Calculated properties

At the r2SCAN level, ZrTaV2Ge2 (P4mm) shows an absorption cross section per unit volume of a small sphere in water from 400 to 700 nm of 13 μm²/μm³ and an absorption cross section per unit volume of a small sphere in water from 700 to 1350 nm of 4.6 μm²/μm³.
At the r2SCAN level, Ca3CuGa3 (C2/m) shows an absorption cross section per unit volume of a small sphere in water from 400 to 700 nm of 26 μm²/μm³ and an absorption cross section per unit volume of a small sphere in water from 700 to 1350 nm of 5.9 μm²/μm³.
At the r2SCAN+U level, rutile MoO2 (P42/mnm) shows an absorption cross section per unit volume of a small sphere in water from 400 to 700 nm of 14 μm²/μm³ and an absorption cross section per unit volume of a small sphere in water from 700 to 1350 nm of 16 μm²/μm³.
According to r2SCAN, NiRh3Zn4 (P4/mmm) has an absorption cross section per unit volume of a small sphere in water from 400 to 700 nm of 20 μm²/μm³ and an absorption cross section per unit volume of a small sphere in water from 700 to 1350 nm of 6.5 μm²/μm³.
According to r2SCAN, Li2SbSe3 (C2/m) has an absorption cross section per unit volume of a small sphere in water from 400 to 700 nm of 6.2 μm²/μm³ and an absorption cross section per unit volume of a small sphere in water from 700 to 1350 nm of 5.5 μm²/μm³.
At the r2SCAN level, IrZn (C2/m) shows an absorption cross section per unit volume of a small sphere in water from 400 to 700 nm of 10 μm²/μm³ and an absorption cross section per unit volume of a small sphere in water from 700 to 1350 nm of 4.6 μm²/μm³.
At the r2SCAN level, La3AcRu (C2/m) shows an absorption cross section per unit volume of a small sphere in water from 400 to 700 nm of 18 μm²/μm³ and an absorption cross section per unit volume of a small sphere in water from 700 to 1350 nm of 4.9 μm²/μm³.
According to r2SCAN+rVV10, Ca3LaSe4 (Cmmm) has an absorption cross section per unit volume of a small sphere in water from 400 to 700 nm of 2.5 μm²/μm³ and an absorption cross section per unit volume of a small sphere in water from 700 to 1350 nm of 20 μm²/μm³.
According to r2SCAN, Zr6NiBi2 (P-62m) has an absorption cross section per unit volume of a small sphere in water from 400 to 700 nm of 14 μm²/μm³ and an absorption cross section per unit volume of a small sphere in water from 700 to 1350 nm of 4.7 μm²/μm³.
At the r2SCAN level, Zn5In (C2/m) shows an absorption cross section per unit volume of a small sphere in water from 400 to 700 nm of 6.7 μm²/μm³ and an absorption cross section per unit volume of a small sphere in water from 700 to 1350 nm of 2.4 μm²/μm³.
At the r2SCAN+rVV10 level, BaAu3Sb (Cmcm) shows an absorption cross section per unit volume of a small sphere in water from 400 to 700 nm of 21 μm²/μm³ and an absorption cross section per unit volume of a small sphere in water from 700 to 1350 nm of 4.9 μm²/μm³.
At the r2SCAN level, Ta4Rh5 (I4/mmm) shows an absorption cross section per unit volume of a small sphere in water from 400 to 700 nm of 7.5 μm²/μm³ and an absorption cross section per unit volume of a small sphere in water from 700 to 1350 nm of 3.6 μm²/μm³.
At the r2SCAN level, CaPdGaGe2 (I-4m2) shows an absorption cross section per unit volume of a small sphere in water from 400 to 700 nm of 13 μm²/μm³ and an absorption cross section per unit volume of a small sphere in water from 700 to 1350 nm of 6.5 μm²/μm³.
At the r2SCAN+rVV10 level, AgCuPSe4 (I-4) shows an absorption cross section per unit volume of a small sphere in water from 400 to 700 nm of 6.2 μm²/μm³ and an absorption cross section per unit volume of a small sphere in water from 700 to 1350 nm of 8.1 μm²/μm³.
According to r2SCAN, BaAu10Sn (Pmmm) has an absorption cross section per unit volume of a small sphere in water from 400 to 700 nm of 23 μm²/μm³ and an absorption cross section per unit volume of a small sphere in water from 700 to 1350 nm of 4.5 μm²/μm³.
At the r2SCAN level, La2CuGaAl6 (P4mm) shows an absorption cross section per unit volume of a small sphere in water from 400 to 700 nm of 12 μm²/μm³ and an absorption cross section per unit volume of a small sphere in water from 700 to 1350 nm of 4.0 μm²/μm³.
According to r2SCAN+rVV10, La3NSe2 (C2/c) has an absorption cross section per unit volume of a small sphere in water from 400 to 700 nm of 11 μm²/μm³ and an absorption cross section per unit volume of a small sphere in water from 700 to 1350 nm of 26 μm²/μm³.
According to r2SCAN, Rh3Si7 (Im-3m) has an absorption cross section per unit volume of a small sphere in water from 400 to 700 nm of 5.4 μm²/μm³ and an absorption cross section per unit volume of a small sphere in water from 700 to 1350 nm of 1.6 μm²/μm³.
According to r2SCAN, MgNi2Ga2 (P-3m1) has an absorption cross section per unit volume of a small sphere in water from 400 to 700 nm of 18 μm²/μm³ and an absorption cross section per unit volume of a small sphere in water from 700 to 1350 nm of 7.8 μm²/μm³.
According to r2SCAN, YMgZn4 (F-43m) has an absorption cross section per unit volume of a small sphere in water from 400 to 700 nm of 12 μm²/μm³ and an absorption cross section per unit volume of a small sphere in water from 700 to 1350 nm of 2.8 μm²/μm³.
According to r2SCAN, CaMg5Sn6 (Immm) has an absorption cross section per unit volume of a small sphere in water from 400 to 700 nm of 13 μm²/μm³ and an absorption cross section per unit volume of a small sphere in water from 700 to 1350 nm of 3.1 μm²/μm³.
At the r2SCAN level, Ni3Sn2 (R-3m) shows an absorption cross section per unit volume of a small sphere in water from 400 to 700 nm of 20 μm²/μm³ and an absorption cross section per unit volume of a small sphere in water from 700 to 1350 nm of 4.0 μm²/μm³.
At the r2SCAN level, Sr5Cu3 (I4/mcm) shows an absorption cross section per unit volume of a small sphere in water from 400 to 700 nm of 44 μm²/μm³ and an absorption cross section per unit volume of a small sphere in water from 700 to 1350 nm of 6.0 μm²/μm³.
At the r2SCAN level, Sc2BiP (R-3m) shows an absorption cross section per unit volume of a small sphere in water from 400 to 700 nm of 11 μm²/μm³ and an absorption cross section per unit volume of a small sphere in water from 700 to 1350 nm of 6.8 μm²/μm³.